{"compound": "YTe2", "space_group": "P4/nmm", "method": "r²SCAN+rVV10", "vibrational free energy at 50 K [meV atom⁻¹]": 18, "vibrational free energy at 100 K [meV atom⁻¹]": 10, "vibrational free energy at 200 K [meV atom⁻¹]": -19, "vibrational free energy at 298 K [meV atom⁻¹]": -60, "vibrational free energy at 600 K [meV atom⁻¹]": -231, "vibrational free energy at 1000 K [meV atom⁻¹]": -518}
{"compound": "PbAgF4", "space_group": "I4/mcm, no. 140", "method": "DFT-r2SCAN", "absolute local spin moment on Ag including SOC [μ_B]": 0.55}
{"compound": "VNb4Ta5", "space_group": "P4/mmm, no. 123", "method": "DFT-r2SCAN", "density of states at the Fermi energy including spin-orbit interaction [per eV per atom]": 1.24, "E_coh with spin-orbit coupling [eV atom⁻¹]": 6.76}
{"compound": "MoK2As2O9", "space_group": "P21/c, no. 14", "method": "DFT-r2SCAN", "me* [m0]": 3.80}
{"compound": "PuCu2Cs2O6", "space_group": "C2/m, no. 12", "method": "r²SCAN+U", "absolute local spin moment on Cu including SOC [μ_B]": 0.36, "absolute local spin moment on Pu including SOC [μ_B]": 1.33, "absolute local spin moment on O including SOC [μ_B]": 0.14}
{"compound": "In2Nb3S6", "space_group": "R32", "method": "DFT-r2SCAN", "shear modulus G [GPa]": 24, "E-modulus [GPa]": 58}
{"compound": "Ga2In3As3Sb2", "space_group": "Imm2, no. 44", "system": "+3% uniaxial strain along [010], other dimensions held", "method": "DFT-PBEsol", "theoretical band gap [eV]": 0.00}
{"compound": "Cu2YKSb2", "space_group": "P-3m1, no. 164", "method": "r²SCAN+rVV10", "unscreened Drude ħω_p [eV]": 2.21, "lowest unscreened intraband plasma energy over electric-field directions [eV]": 0.24, "energy of the lowest plasmon mode [eV]": 0.74, "width of the transparency window above the plasmon [eV]": 0.32, "solar absorptance of an opaque sample [%]": 61, "VLT (10 nm film) [%]": 36}
{"compound": "cesium lead tribromide", "space_group": "Cmcm, no. 63", "system": "+3.6% biaxial strain in the (010) plane", "method": "DFT-PBEsol", "theoretical band gap [eV]": 2.37}
{"compound": "Au3La5", "space_group": "C2/m, no. 12", "method": "DFT-r2SCAN", "Drude plasma frequency [eV]": 1.88, "Fermi-surface rms average of vF [×10⁵ m/s]": 1.94, "ρλ [×10⁻¹⁶ Ω m²]": 29.6, "lowest Drude plasma frequency [eV]": 1.72, "largest intraband plasma frequency [eV]": 2.13, "resistivity–mean free path product along the best axis [×10⁻¹⁶ Ω m²]": 23.6}
{"compound": "Pb4AsI5", "space_group": "C2/m, no. 12", "method": "rev-vdW-DF2", "volume [Å3/atom]": 40.7}
{"compound": "IrScGe", "space_group": "Pnma, no. 62", "method": "DFT-r2SCAN", "interband imaginary permittivity ε″ at 3 eV": 15, "interband imaginary permittivity ε″ at 5 eV": 11}